Calculated properties

| formula | symmetry | functional | remark | Pugh's ratio B/G | longitudinal acoustic velocity [km/s] | transverse acoustic velocity [km/s] | average speed of sound [km/s] | characteristic Debye temperature Θ [K] | minimum phonon thermal conductivity [W/m-K] | experiment |
|---|---|---|---|---|---|---|---|---|---|---|
| TiVO$_{4}$ | Cmmm | r2SCAN+U | - | 1.99 | 9.70 | 5.32 | 5.93 | 816 | 2.4 | - |
| C5H9NO2 | P212121 | r2SCAN+rVV10 | - | 2.31 | 4.62 | 2.42 | 2.71 | 410 | 1.4 | - |
| YSc$_{2}$SnC | P4/mmm | r²SCAN | metallic, and in good metals electrons carry most of the heat | 1.26 | 6.32 | 3.93 | 4.33 | 473 | 1.1 | - |
| BaCaSi | Pnma | r²SCAN | - | 1.63 | 4.19 | 2.43 | 2.70 | 250 | 0.49 | - |
| Y$_{6}$ScIn$_{5}$ | Immm | r²SCAN | metallic, and in good metals electrons carry most of the heat | 2.16 | 4.03 | 2.15 | 2.41 | 239 | 0.52 | - |
| Pd$_{6}$Cu$_{2}$Ga | Fmmm | r²SCAN | metallic, and in good metals electrons carry most of the heat | 3.27 | 4.72 | 2.20 | 2.48 | 306 | 0.87 | - |
| TiCrMnIr | F-43m | r²SCAN | metallic, and in good metals electrons carry most of the heat | 1.65 | 5.48 | 3.17 | 3.52 | 432 | 1.1 | - |
| Sc$_{8}$AsP$_{3}$Se$_{4}$ | R$\bar{3}$m | r²SCAN | metallic, and in good metals electrons carry most of the heat | 1.46 | 6.31 | 3.78 | 4.18 | 460 | 1.1 | - |
| GaSe$_{2}$ | P1 | r2SCAN+rVV10 | - | 1.40 | 3.24 | 1.96 | 2.16 | 221 | 0.47 | - |
| Sc$_{6}$PdAs$_{2}$S$_{3}$ | C2/m | r²SCAN | metallic, and in good metals electrons carry most of the heat | 1.79 | 6.08 | 3.44 | 3.82 | 426 | 1.0 | - |
| Cu2CdSnTe3Se | Cm | r2SCAN+rVV10 | - | 2.64 | 3.68 | 1.85 | 2.07 | 202 | 0.44 | - |
| Bi$_{2}$RuO$_{6}$ | C2/m | r²SCAN | - | 2.17 | 4.64 | 2.48 | 2.77 | 349 | 0.96 | - |
| C$_{12}$H$_{8}$B$_{2}$Br$_{2}$O$_{2}$ | P2$_{1}$/c | r2SCAN+rVV10 | - | 2.44 | 3.22 | 1.66 | 1.85 | 249 | 0.74 | - |
| C$_{10}$H$_{15}$N$_{5}$O$_{4}$ | P2$_{1}$ | r2SCAN+rVV10 | - | 2.43 | 4.30 | 2.22 | 2.48 | 367 | 1.2 | - |
| Ni$_{6}$PdPt | P4/mmm | r²SCAN | metallic, and in good metals electrons carry most of the heat | 2.39 | 5.28 | 2.73 | 3.06 | 400 | 1.2 | - |
| Tm$_{2}$Co$_{3}$Ga$_{9}$ | Cmcm | r²SCAN | metallic, and in good metals electrons carry most of the heat | 1.63 | 5.04 | 2.93 | 3.25 | 391 | 0.99 | - |
| Mg$_{2}$Ni$_{3}$Sn$_{2}$ | R3m | r²SCAN | metallic, and in good metals electrons carry most of the heat | 2.22 | 4.97 | 2.64 | 2.95 | 348 | 0.90 | - |
| PdAu2In6 | Immm | r²SCAN | metallic, and in good metals electrons carry most of the heat | 2.98 | 3.43 | 1.65 | 1.86 | 195 | 0.46 | - |
| MgZr2Pd2Zn2 | C2/m | r²SCAN | metallic, and in good metals electrons carry most of the heat | 2.58 | 4.97 | 2.51 | 2.82 | 324 | 0.83 | - |
| Ba$_{3}$Mo$_{2}$O$_{2}$(PO$_{4}$)$_{4}$ | P$\bar{1}$ | r2SCAN+U | - | 1.64 | 4.54 | 2.63 | 2.92 | 356 | 0.91 | - |
| BaCu2BSe4 | I-42m | r²SCAN | metallic, and in good metals electrons carry most of the heat | 2.61 | 4.05 | 2.04 | 2.29 | 245 | 0.58 | - |
| tetragonal KMnF$_{3}$ | I4/mcm | r2SCAN+U | - | 2.47 | 5.41 | 2.77 | 3.10 | 378 | 1.0 | KMnF3 (cubic perovskite, Pm-3m): transverse speed of sound = 3.014 km/s (298 K, Hill average of single-crystal elastic constants, ultrasonic pulse); KMnF3 (perovskite structure, Pm-3m): longitudinal speed of sound = 5.62 km/s (polycrystal); KMnF3 (perovskite, Pm-3m): Debye temperature = 408.7 K (single crystal, 298 K, from elastic constants, from Hill average velocities, ultrasonic pulse) |
| TaNb$_{2}$Ge$_{2}$ | P4/mbm | r²SCAN | metallic, and in good metals electrons carry most of the heat | 2.03 | 5.59 | 3.05 | 3.40 | 396 | 1.0 | - |
| FeCo$_{4}$Ga | C2/m | r²SCAN | metallic, and in good metals electrons carry most of the heat | 2.10 | 5.83 | 3.14 | 3.51 | 463 | 1.3 | - |